Computed values

Formula; Symmetry; Case; Method; Result
SnSb7; Pm, monoclinic; -; r²SCAN+rVV10; "nearest neighbours (Sb–Sb) 2.87 Å; nearest neighbours (Sn–Sb) 2.90 Å"
Tl2PdHgCl6; C2/m, monoclinic; substitutional Pb on the Tl site (Pb_Tl), 1 out of 6; HSE06 hybrid DFT; "theoretical widest gap near the Fermi level 1.637 eV; theoretical gap between filled and empty levels 0.240 eV; net spin moment of the cell 1 μB; largest spin moment on one atom 0.364 μB"